| crystal | space group | system | method | remark | result |
|---|---|---|---|---|---|
| Fe-Al compound Fe₇Al | C2/m, #12 | - | r²SCAN | - | largest atomic moment 2.70 μB; magnetisation 2.15 T; size of the spin polarisation at Fermi level 23 %; lead of parallel spins over the best other order 138 meV per magnetic atom |
| Na₂FeH₂P₂O₆ | Pnma, #62 | - | r2SCAN+U | - | electrons per atom (filled shells, Fe 3d) 6.2; band centre from the valence band top (filled shells, Fe 3d) -3.25 eV; electrons per atom (filled shells, H 1s) 1.1; band centre from the valence band top (filled shells, H 1s) -5.77 eV; electrons per atom (filled shells, P 3p) 1.5; band centre from the valence band top (filled shells, P 3p) -7.05 eV |
| InSi₂P | Pmn2₁, #31 | - | r2SCAN+rVV10 | - | shear modulus 48 GPa; Young's modulus 120 GPa |
| lanthanum aluminum hydride LaAl₃H₁₂ | R3̄m, #166 | - | r²SCAN | - | electrons per atom (filled shells, La 5d) 1.9; band centre from the valence band top (filled shells, La 5d) -2.68 eV; electrons per atom (filled shells, La 4f) 0.3; band centre from the valence band top (filled shells, La 4f) -0.98 eV; electrons per atom (filled shells, Al 3p) 1.7; band centre from the valence band top (filled shells, Al 3p) -2.97 eV |
| Fe-Pd-Cu compound FePd₂Cu | P4/mmm, #123 | uniaxially strained by +1.5% along [001] | PBEsol | without LO-TO splitting | highest zone-center phonon frequency 251 cm-1 |
| MoW₃Se₄S₄ | P6̄m2, #187 | - | r2SCAN + SOC | - | r2SCAN gap with the coupling 0.42 eV |
| magnesium cadmium fluoride MgCd₂F₆ | P4₂/mnm, #136 | - | r²SCAN | - | mean Bader basin volume (Mg) 4.6 Å³; mean Bader basin volume (Cd) 14.4 Å³; mean Bader basin volume (F) 14.9 Å³ |
| silver manganese indium telluride AgMnInTe₃ | Cm, #8 | - | r2SCAN+rVV10 and PBEsol+U | - | largest longitudinal e 0.14 C/m²; largest longitudinal d 3.8 pC/N; largest shear d 5.0 pC/N; size of hydrostatic d 0.7 pC/N; largest longitudinal g 36.1 mV m/N; largest thickness coupling k2 0.3 % |
| antiferroelectric PbZrO₃(001)/layered hexagonal MgMoN₂(101̄2) interface | - | - | r2SCAN+rVV10 | - | work of separation 2.08 J/m²; shortest distance across 1.97 Å; interface dipole -0.95 eV |
| silver cadmium plutonium oxide AgCdPuO₅ | C2/c, #15 | - | r2SCAN+U | - | mean Bader charge (Ag) 0.75 e; mean Bader charge (Cd) 1.34 e; mean Bader charge (Pu) 2.76 e; mean Bader charge (O) -0.97 e |
| C₅H₆ClN₃ | P2₁/c, #14 | - | r2SCAN+rVV10 | - | electron density of states mass 4.4 m_e; effective density of conduction states at 300 K 2.3e+20 per cm³; distance to the next conduction band 0.00 eV; hole mass 30 m_e; hole density of states mass 16 m_e; effective density of valence states at 300 K 1.7e+21 per cm³ |
| wurtzite LiBr | P63mc | (10-10) surface | r2SCAN+rVV10 | - | surface semilocal electron affinity 1.69 eV; surface semilocal ionisation energy 7.43 eV |
| Zr-Zn compound Zr₄Zn₃ | I4/mmm, #139 | - | r²SCAN | - | states at the Fermi level 0.74 per eV per atom |
| Rb₃AsO₃S | P2₁/m, #11 | - | r²SCAN | - | energy above hull 0.0 meV/atom; cohesive energy 3.75 eV/atom; density 3.73 g/cm³ |
| Zr-Nb compound ZrNb₅ | Cmmm, #65 | - | r²SCAN | - | absorption of a small sphere in water (400 to 700 nm) 15 μm²/μm³; absorption of a small sphere in water (700 to 1350 nm) 3.4 μm²/μm³ |
| plutonium tantalum oxide PuTaO₆ | C2/m, #12 | - | r²SCAN | - | distance to the next valence band of its spin 0.03 eV |
| TaTiLaSrO₄N₂ | P1, #1 | - | r²SCAN | - | formation energy -2.82 eV/atom |
| potassium scandium plutonium sulfide K₂Sc₂PuS₆ | C2/m, #12 | - | HSE06 | - | computed band gap 1.95 eV |
| hafnium vanadium carbide Hf₂V₂C₃ | C2/m, #12 | Y_Hf, 1/10 substitution | vdW-DF3-opt2 | doubtful: it includes the strain energy of another functional's geometry | substitution energy 1.36 eV |
| plutonium rhodium carbide PuRh₃C | Pm3̄m, #221 | - | r²SCAN | - | cohesive energy 5.76 eV/atom; density 12.77 g/cm³; formation energy with spin-orbit coupling -0.343 eV/atom |
| indium gallium nitride In₃GaN₄ | I4̄2m, #121 | (1 1 1) surface plane | r2SCAN+rVV10 | may be polar | surface energy 2.22 J/m2 |
| Pd-Pt-Ag-Au compound Pd₂PtAgAu₄ | P4/mmm, #123 | - | r²SCAN | - | electrons per atom (filled shells, Au 5d) 9.7; band centre from the Fermi level (filled shells, Au 5d) -4.12 eV |
| thallium zirconium oxide Tl₂ZrO₃ | P2₁/m, #11 | - | r2SCAN+rVV10 | - | work of adhesion to Al(111) by r2SCAN+rVV10 0.33 J/m²; energy of the interface with Al(111) by r2SCAN+rVV10 0.94 J/m²; wetting ratio with Al(111) by r2SCAN+rVV10 0.15 |
| CeNa₃Sb₂Te₆ | C2/m, #12 | - | r2SCAN+rVV10 | - | electrons per atom (filled shells, Te 5s) 1.8; band centre from the valence band top (filled shells, Te 5s) -10.91 eV; electrons per atom (filled shells, Te 5p) 4.7; band centre from the valence band top (filled shells, Te 5p) -2.32 eV |
| La2InGe2 | Pbam | - | r²SCAN | - | states at the Fermi level 0.38 per eV per atom |
| C₃BrN | P2₁/m, #11 | - | rVV10 | doubtful: it relaxed to a cell whose proportions differ from the given one's by over 8% | lowest optical phonon at the zone centre (negative if imaginary) 40.36 cm⁻¹ |
| C₁₄H₁₄CoN₂O₈ | P1̄, #2 | - | r2SCAN+rVV10 | - | elastic constant (C45) -8.6 GPa; elastic constant (C46) 2.5 GPa; elastic constant (C56) -1.3 GPa |
| lead cadmium sulfide PbCd₃S₄ | Cc, #9 | - | HSE06 | - | computed band gap 1.92 eV |
| calcium palladium phosphide Ca₂Pd₁₂P₇ | P3̄, #147 | - | r²SCAN | - | interband ε2 (3 eV) 7.7; interband ε2 (5 eV) 6.6 |
| half-Heusler ZrCoSb | F-43m | - | HSE06 | - | formation energy -0.68 eV/atom |
| wurtzite-stannite MnCu₂GeS₄ | - | calculated at 300 K | r²SCAN | - | frequency below which heat is carried (50%) 40 cm-1; frequency below which heat is carried (90%) 66 cm-1 |
| YRh4Al3 | R-3m | - | r²SCAN | - | interband ε2 (0.5 eV) 22; interband ε2 (0.75 eV) 24; interband ε2 (1 eV) 31; interband ε2 (1.25 eV) 34; interband ε2 (1.5 eV) 27; interband ε2 (2 eV) 17 |